First-principles data

According to PET-OMAD-S (machine-learned potential), SnInTi4C2 [P-6m2, hexagonal] has a volume of the conventional unit cell (8 atoms) of 116.8 Å³ and a volume per atom of 14.60 Å³. At the DFT (r2SCAN) level, ZnAuTi [P-62m, hexagonal] shows a volume of the conventional unit cell (9 atoms) of 144.6 Å³. At the DFT-PBE level, BaMgTiS4 [I-4] shows a volume of the conventional unit cell of 385.1 Å³ and a number of formula units Z of 2. At the PET-OMAD-S (machine-learned potential) level, ZnMgCd6S6Se2 [Fmm2, orthorhombic] shows a volume of the conventional unit cell of 1567 Å³ and a number of formula units Z of 4. According to r2SCAN+D4, SbAsF8 [P1] has a volume of the conventional unit cell (10 atoms) of 159.9 Å³. At the DFT-PBEsol level, Zn3Ba2 [Immm, orthorhombic] shows a volume of the conventional unit cell (10 atoms) of 279.3 Å³. According to optB88-vdW, K2ZnSiS4 [I-4] has a volume of the conventional unit cell of 388.6 Å³ and a number of formula units Z of 2. At the DFT-PBEsol level, Ti2N2Te [P-3m1] shows a volume of the conventional unit cell (Z = 1) of 69.68 Å³. At the PET-OMAD-S (machine-learned potential) level, Cu2Ni [Immm, orthorhombic] shows a volume of the conventional unit cell of 65.53 Å³ and a number of formula units Z of 2. At the rVV10 level, Sb4TeSe3I4 [P3m1, trigonal] shows a volume of the conventional unit cell of 415.8 Å³ and a number of formula units Z of 1. At the DFT-PBEsol level, BiTh2O2I [P4mm, tetragonal] shows a volume of the conventional unit cell of 131.9 Å³ and a number of formula units Z of 1. At the DFT (r2SCAN) level, Li2BaAs2 [I4/mmm] shows a volume of the conventional unit cell (10 atoms) of 220.5 Å³. According to TM, Cu4BaP2 [R-3m, rhombohedral] has a volume of the conventional unit cell (hexagonal axes, 21 atoms) of 338.2 Å³. At the r2SCAN+D3(BJ) level, CuBaSb [P63/mmc, hexagonal] shows a volume of the conventional unit cell (6 atoms) of 171.6 Å³. At the r2SCAN+SOC level, Co4Sc3LaGe2Si2 [I4mm, tetragonal] shows a volume of the conventional unit cell of 407.3 Å³, a number of atoms in the cell of 24 and a volume per atom of 16.97 Å³. At the DFT (r2SCAN) level, EuB2O3F2 [P31m] shows a volume of the conventional unit cell of 78.96 Å³ and a number of formula units Z of 1.